First-principles data

Calculations on CrAu4Zn3 (space group R-3m, no. 166) with r²SCAN yield a logarithmic volume derivative of the magnetic moment of 0.36 and a hydrostatic bulk modulus of 128 GPa.
Calculations on the (110) surface of δ′-Ti2N (space group I41/amd) (ending in Ti2N over Ti2N) with r²SCAN yield a surface formation energy of 2.95 J/m^2.
With r2SCAN+SOC, we obtain for SrMg2Bi2 (space group P-3m1) (remark: The undoped crystal's own electrons and holes change the coefficient by 10 μV/K or more up to 10¹⁸ per cm³ at 600 K and up to 10¹⁹ at 900 K, and the second set's often at heavier doping and lower temperature too. Those values hang on the gap, and on giving electrons and holes the same relaxation time. r2SCAN usually makes a gap too narrow. HSE06 gives these bands a gap of 0.50 eV) a σ/τ (undoped, 300 K) of 1.7e-05 ×10¹⁸ per Ω m s, a σ/τ (undoped, 600 K) of 0.020 ×10¹⁸ per Ω m s and a σ/τ (undoped, 900 K) of 0.26 ×10¹⁸ per Ω m s.
Calculations on BaAu6Ga2Ge2 (space group P-1, no. 2) with r²SCAN yield an average volume of barium atoms by Bader partitioning of 29.5 Å3, an average volume of gold atoms by Bader partitioning of 26.6 Å3, an average volume of gallium atoms by Bader partitioning of 13.6 Å3 and an average volume of germanium atoms by Bader partitioning of 19.1 Å3.
With HSE, we obtain for HgMn3SeTe3 (space group P3m1, no. 156) (remark: not the ground state) a largest local spin magnetic moment μ_spin of 4.691 μ_B.
Calculations on InGaB2N3Sb (space group Cm, no. 8) with GGA-PBEsol (remark: without LO-TO splitting) yield a maximum zone-center phonon frequency (no LO-TO splitting) of 1267 cm-1.
Calculations on NdRu2B2 (space group Fddd, no. 70) with r2SCAN with the coupling to phonons yield a Sommerfeld coefficient γ (r2SCAN, SOC-corrected where applicable) of 6.70 mJ/(mol K²).
Calculations on Eu2AmMoO6 (space group P-1, no. 2) with r2SCAN+U yield an average volume of europium atoms by Bader partitioning of 17.4 Å3, an average volume of americium atoms by Bader partitioning of 16.7 Å3, an average volume of molybdenum atoms by Bader partitioning of 10.6 Å3 and an average volume of oxygen atoms by Bader partitioning of 13.4 Å3.